DFT results

Formula; Space group; System; Theory; Remark; Result
monoclinic MgZr4Co2In4; #10; -; r2SCAN; -; "energy above hull 39 meV/atom; cohesive energy 4.30 eV/atom; states at Fermi level 0.52 per eV per atom; unenhanced Sommerfeld coefficient 13.5 mJ/(mol K²); density 7.17 g/cm³"
tetragonal CaMn4Al8; #139; -; r2SCAN; -; "isochoric heat capacity (50 K) 38 J/(mol K); isochoric heat capacity (100 K) 147 J/(mol K); isochoric heat capacity (200 K) 256 J/(mol K); isochoric heat capacity (298 K) 291 J/(mol K); isochoric heat capacity (600 K) 316 J/(mol K); isochoric heat capacity (1000 K) 321 J/(mol K)"
tetragonal PbBi2O6; #136; -; r2SCAN; -; "energy above hull 61 meV/atom; cohesive energy 3.71 eV/atom; states at Fermi level 0.30 per eV per atom; unenhanced Sommerfeld coefficient 6.30 mJ/(mol K²); density 8.92 g/cm³; formation energy with spin-orbit coupling -0.857 eV/atom"
cubic Hf2Mn; #227; -; r2SCAN; -; "isochoric heat capacity (50 K) 28.8 J/(mol K); isochoric heat capacity (100 K) 54.9 J/(mol K); isochoric heat capacity (200 K) 68.7 J/(mol K); isochoric heat capacity (298 K) 72.0 J/(mol K); isochoric heat capacity (600 K) 74.1 J/(mol K); isochoric heat capacity (1000 K) 74.7 J/(mol K)"
a-Ti0.54Bi0.46O1.77; -; -; r²SCAN+rVV10; a learned potential made the glass; "vibrational entropy at 300 K 2.69 k_B per atom; zero-point energy 63.4 meV/atom"
Hf2CuAl3; Cm; -; r2SCAN; -; "energy above hull 56 meV/atom; cohesive energy 5.01 eV/atom; states at Fermi level 0.35 per eV per atom; unenhanced Sommerfeld coefficient 4.92 mJ/(mol K²); density 8.25 g/cm³; formation energy with spin-orbit coupling -0.446 eV/atom"
La2AgS4; P21/c; -; r2SCAN; -; "isochoric heat capacity (50 K) 58.8 J/(mol K); isochoric heat capacity (100 K) 110.6 J/(mol K); isochoric heat capacity (200 K) 151.2 J/(mol K); isochoric heat capacity (298 K) 163.1 J/(mol K); isochoric heat capacity (600 K) 171.5 J/(mol K); isochoric heat capacity (1000 K) 173.6 J/(mol K)"
orthorhombic RuSb2Te; #71; -; r²SCAN+rVV10; -; "energy above hull 55 meV/atom; cohesive energy 3.95 eV/atom; states at Fermi level 0.06 per eV per atom; unenhanced Sommerfeld coefficient 0.56 mJ/(mol K²); density 7.78 g/cm³; formation energy with spin-orbit coupling -0.247 eV/atom"
SrAuIn; P-6m2; -; r2SCAN; -; "energy above hull 34 meV/atom; cohesive energy 3.25 eV/atom; states at Fermi level 0.52 per eV per atom; unenhanced Sommerfeld coefficient 3.66 mJ/(mol K²); density 7.99 g/cm³; formation energy with spin-orbit coupling -0.719 eV/atom"
Sc2Nb2C3; C2/m; -; r2SCAN; -; "energy above hull 65 meV/atom; cohesive energy 6.93 eV/atom; states at Fermi level 0.46 per eV per atom; unenhanced Sommerfeld coefficient 7.63 mJ/(mol K²); density 5.41 g/cm³"
monoclinic Ba3Mg2As4; #12; -; r²SCAN+rVV10; -; "isochoric heat capacity (50 K) 93.6 J/(mol K); isochoric heat capacity (100 K) 162.0 J/(mol K); isochoric heat capacity (200 K) 203.4 J/(mol K); isochoric heat capacity (298 K) 214.2 J/(mol K); isochoric heat capacity (600 K) 222.3 J/(mol K); isochoric heat capacity (1000 K) 223.2 J/(mol K)"
orthorhombic Nb3W6Ta2Mo; #71; at 4.5 GPa; PBEsol+DMFT; -; electronic heat capacity coefficient γ 13.91 mJ/(mol K²)
Sc9MgHf2; P4/mmm; -; r2SCAN; -; "energy above hull 89 meV/atom; cohesive energy 4.14 eV/atom; states at Fermi level 1.00 per eV per atom; unenhanced Sommerfeld coefficient 28.2 mJ/(mol K²); density 4.50 g/cm³; formation energy with spin-orbit coupling 0.079 eV/atom"
monoclinic MnIn2Zr2S6; #12; -; r2SCAN; -; "vibrational entropy (50 K) 73 J/(mol K); vibrational entropy (100 K) 165 J/(mol K); vibrational entropy (200 K) 309 J/(mol K); vibrational entropy (298 K) 408 J/(mol K); vibrational entropy (600 K) 593 J/(mol K); vibrational entropy (1000 K) 732 J/(mol K)"
orthorhombic Mg3Zr2In3; #47; -; r2SCAN; -; "energy above hull 9 meV/atom; cohesive energy 3.29 eV/atom; states at Fermi level 0.37 per eV per atom; unenhanced Sommerfeld coefficient 6.88 mJ/(mol K²); density 5.82 g/cm³"
orthorhombic TaMoRuPt; #47; -; r2SCAN; -; "energy above hull 76 meV/atom; cohesive energy 6.77 eV/atom; states at Fermi level 0.68 per eV per atom; unenhanced Sommerfeld coefficient 6.44 mJ/(mol K²); density 15.52 g/cm³; formation energy with spin-orbit coupling -0.383 eV/atom"